Calculated properties

At the DFT-HSE06 level, TmCuSn [P63/mmc] shows an intrinsic thermopower at 300 K with a scattering rate proportional to the density of states of 5 μV/K, an intrinsic thermopower at 600 K with a scattering rate proportional to the density of states of 7 μV/K and an intrinsic thermopower at 900 K with a scattering rate proportional to the density of states of 8 μV/K.
At the r²SCAN+SOC level, Ca<sub>2</sub>CrN<sub>3</sub> [P-1, no. 2] (remark: The undoped crystal's own electrons and holes change the coefficient by 10 μV/K or more up to 10¹⁹ per cm³ at 900 K, and the second set's often at heavier doping and lower temperature too. Those values, of which some even have their sign reversed, hang on the gap, and on giving electrons and holes the same relaxation time. r2SCAN usually makes a gap too narrow. HSE06 gives these bands a gap of 2.04 eV) shows an intrinsic thermopower at 600 K with a scattering rate proportional to the density of states of -603 μV/K and an intrinsic thermopower at 900 K with a scattering rate proportional to the density of states of -452 μV/K.
At the r²SCAN+SOC level, luzonite-type In3GaAs4 [P-43m] (remark: The undoped crystal's own electrons and holes change the coefficient by 10 μV/K or more up to 10¹⁸ per cm³ at 300 K, up to 10¹⁹ at 600 K and up to 10¹⁹ at 900 K, and the second set's often at heavier doping and lower temperature too. Those values, of which some even have their sign reversed, hang on the gap, and on giving electrons and holes the same relaxation time. r2SCAN usually makes a gap too narrow. HSE06 gives these bands a gap of 0.48 eV) shows an intrinsic thermopower at 300 K with a scattering rate proportional to the density of states of -222 μV/K, an intrinsic thermopower at 600 K with a scattering rate proportional to the density of states of -98 μV/K and an intrinsic thermopower at 900 K with a scattering rate proportional to the density of states of -67 μV/K.
According to r²SCAN+SOC, GaTe [R3m, no. 160] (remark: The undoped crystal's own electrons and holes change the coefficient by 10 μV/K or more up to 10¹⁸ per cm³ at 600 K and up to 10¹⁹ at 900 K, and the second set's often at heavier doping and lower temperature too. Those values hang on the gap, and on giving electrons and holes the same relaxation time. r2SCAN usually makes a gap too narrow. HSE06 gives these bands a gap of 0.87 eV) has an intrinsic thermopower at 300 K with a scattering rate proportional to the density of states of 460 μV/K, an intrinsic thermopower at 600 K with a scattering rate proportional to the density of states of 193 μV/K and an intrinsic thermopower at 900 K with a scattering rate proportional to the density of states of 118 μV/K.
At the HSE06+SOC level, As<sub>2</sub>Se<sub>2</sub>S [R3m, no. 160] shows an intrinsic thermopower at 600 K with a scattering rate proportional to the density of states of -741 μV/K and an intrinsic thermopower at 900 K with a scattering rate proportional to the density of states of -481 μV/K.
At the r²SCAN+SOC level, BaSnS<sub>3</sub> [Pnma, no. 62] (remark: The undoped crystal's own electrons and holes change the coefficient by 10 μV/K or more up to 10¹⁸ per cm³ at 900 K, and the second set's often at heavier doping and lower temperature too. Those values hang on the gap, and on giving electrons and holes the same relaxation time. r2SCAN usually makes a gap too narrow) shows an intrinsic thermopower at 600 K with a scattering rate proportional to the density of states of -640 μV/K and an intrinsic thermopower at 900 K with a scattering rate proportional to the density of states of -468 μV/K.
At the r²SCAN+SOC level, Ag<sub>2</sub>Sc<sub>2</sub>ZrS<sub>6</sub> [P-31m, no. 162] (remark: The undoped crystal's own electrons and holes change the coefficient by 10 μV/K or more up to 10¹⁸ per cm³ at 900 K, and the second set's often at heavier doping and lower temperature too. Those values hang on the gap, and on giving electrons and holes the same relaxation time. r2SCAN usually makes a gap too narrow. HSE06 gives these bands a gap of 1.69 eV) shows an intrinsic thermopower at 600 K with a scattering rate proportional to the density of states of -192 μV/K and an intrinsic thermopower at 900 K with a scattering rate proportional to the density of states of -35 μV/K.
At the HSE06+SOC level, C<sub>16</sub>H<sub>8</sub>Cl<sub>2</sub>Cu<sub>2</sub>N<sub>4</sub>O<sub>2</sub> [P-1, no. 2] (remark: The electrons are so heavy that they may hop rather than move in bands, which the calculation assumes) shows an intrinsic thermopower at 600 K with a scattering rate proportional to the density of states of 481 μV/K and an intrinsic thermopower at 900 K with a scattering rate proportional to the density of states of 441 μV/K.
At the r²SCAN+SOC level, chalcopyrite LiInTe<sub>2</sub> shows an intrinsic thermopower at 900 K with a scattering rate proportional to the density of states of -462 μV/K.
According to r²SCAN+SOC, ordered ZnSnAs<sub>0.5</sub>P<sub>1.5</sub> [C2, no. 5] (remark: The undoped crystal's own electrons and holes change the coefficient by 10 μV/K or more up to 10¹⁸ per cm³ at 900 K, and the second set's often at heavier doping and lower temperature too. Those values hang on the gap, and on giving electrons and holes the same relaxation time. r2SCAN usually makes a gap too narrow. HSE06 gives these bands a gap of 1.37 eV) has an intrinsic thermopower at 600 K with a scattering rate proportional to the density of states of -797 μV/K and an intrinsic thermopower at 900 K with a scattering rate proportional to the density of states of -528 μV/K.
At the HSE06+SOC level, AgHg2InTe4 [I-42m] shows an intrinsic thermopower at 300 K with a scattering rate proportional to the density of states of -368 μV/K, an intrinsic thermopower at 600 K with a scattering rate proportional to the density of states of -173 μV/K and an intrinsic thermopower at 900 K with a scattering rate proportional to the density of states of -118 μV/K.
At the r²SCAN+SOC level, AuInSe<sub>2</sub> [I-42m, no. 121] shows an intrinsic thermopower at 900 K with a scattering rate proportional to the density of states of -897 μV/K.
According to r²SCAN+SOC, ZrRhBi [F-43m, no. 216] (remark: The undoped crystal's own electrons and holes change the coefficient by 10 μV/K or more up to 10¹⁸ per cm³ at 900 K, and the second set's often at heavier doping and lower temperature too. Those values hang on the gap, and on giving electrons and holes the same relaxation time. HSE06 gives these bands a gap of 1.25 eV) has an intrinsic thermopower at 600 K with a scattering rate proportional to the density of states of 774 μV/K and an intrinsic thermopower at 900 K with a scattering rate proportional to the density of states of 490 μV/K.
At the HSE06+SOC level, stannite CuZn<sub>2</sub>GaSe<sub>4</sub> shows an intrinsic thermopower at 900 K with a scattering rate proportional to the density of states of -962 μV/K.
At the HSE06+SOC level, CaMg<sub>5</sub>Bi<sub>4</sub> [P-3m1, no. 164] shows an intrinsic thermopower at 300 K with a scattering rate proportional to the density of states of 33 μV/K.
At the HSE06+SOC level, BiS2 [C2/m] shows an intrinsic thermopower at 900 K with a scattering rate proportional to the density of states of -734 μV/K.
At the r²SCAN+SOC level, Ag<sub>2</sub>HgGeSe<sub>2</sub>S<sub>2</sub> [Fmm2, no. 42] (remark: The undoped crystal's own electrons and holes change the coefficient by 10 μV/K or more up to 10¹⁸ per cm³ at 300 K, up to 10¹⁹ at 600 K and up to 10²⁰ at 900 K, and the second set's often at heavier doping and lower temperature too. Those values, of which some even have their sign reversed, hang on the gap, and on giving electrons and holes the same relaxation time. r2SCAN usually makes a gap too narrow. HSE06 gives these bands a gap of 0.82 eV) shows an intrinsic thermopower at 300 K with a scattering rate proportional to the density of states of -331 μV/K, an intrinsic thermopower at 600 K with a scattering rate proportional to the density of states of -142 μV/K and an intrinsic thermopower at 900 K with a scattering rate proportional to the density of states of -93 μV/K.
At the r²SCAN+SOC level, Ca<sub>4</sub>Sb<sub>2</sub>Te [I-42d, no. 122] shows an intrinsic thermopower at 900 K with a scattering rate proportional to the density of states of 742 μV/K.
At the r²SCAN+SOC level, WMo<sub>2</sub>Se<sub>4</sub>S<sub>2</sub> [P3m1, no. 156] (remark: The undoped crystal's own electrons and holes change the coefficient by 10 μV/K or more up to 10¹⁹ per cm³ at 900 K, and the second set's often at heavier doping and lower temperature too. Those values hang on the gap, and on giving electrons and holes the same relaxation time. r2SCAN usually makes a gap too narrow. HSE06 gives these bands a gap of 1.13 eV) shows an intrinsic thermopower at 600 K with a scattering rate proportional to the density of states of -472 μV/K and an intrinsic thermopower at 900 K with a scattering rate proportional to the density of states of -375 μV/K.